{"compound": "TiMo3", "space_group": "Fm-3m, No. 225", "method": "DFT-HSE06", "DOS near EF (about ±0.2 eV) [states/eV per atom]": 0.668, "average Fermi velocity [10⁵ m/s]": 6.667}
{"compound": "MnPt5Sn", "space_group": "P4/mmm, No. 123", "method": "DFT-r2SCAN", "ε″ (interband, 3 eV)": 15, "ε″ (interband, 5 eV)": 6.0}
{"compound": "CsClF6", "space_group": "R-3, No. 148", "system": "(11-20) slab, 11.8 Å film", "method": "r²SCAN+SOC", "remark": "doubtful: it includes the strain energy of another functional's geometry", "surface energy [J m⁻²]": 0.09}
{"compound": "Li2MgIn", "space_group": "Fm-3m, No. 225", "method": "DFT-r2SCAN", "root-mean-square Fermi velocity [×10⁶ m/s]": 1.06, "ω_log [meV]": 15, "Allen–Dynes root-mean-square phonon frequency ω2 [meV]": 24, "Eliashberg function moment 2∫ω α²F(ω) dω [meV²]": 210, "phonon energy ħω where cumulative λ(ω) reaches λ/2 [meV]": 11, "phonon cutoff energy [meV]": 45}
{"compound": "ZrMo2/InAlAs2(110) interface", "method": "r²SCAN with HSE06 band edges", "remark": "this method failed its lab check", "electron injection barrier [eV]": 0.47, "hole injection barrier [eV]": 0.89}
{"compound": "FrFeBr4", "space_group": "P2_1/c, No. 14", "method": "r²SCAN+U+rVV10", "E above hull [meV/atom]": 0.0, "mass density [g cm⁻³]": 4.65, "formation energy with SOC [eV atom⁻¹]": -1.168}
{"compound": "Zr2Si", "space_group": "P4/nmm", "method": "DFT (LDA)", "DOS near EF (about ±0.4 eV) [states/eV per atom]": 0.657}
{"compound": "Ag2CuRhO4", "space_group": "P2/m, No. 10", "method": "r²SCAN+U", "Cu-site Vzz [×10²¹ V/m²]": -16.5, "(Vxx − Vyy)/Vzz at the Cu site": 0.18, "magnitude of CQ(Cu) [MHz]": 87.5, "highest Cu NQR frequency [MHz]": 44.0, "Rh-site Vzz [×10²¹ V/m²]": 8.21, "(Vxx − Vyy)/Vzz at the Rh site": 0.10}